At the r2SCAN+rVV10 level, CaO6PbTi2 [Pmn21] shows a unit cell volume (20 atoms) of 233.2 Å³.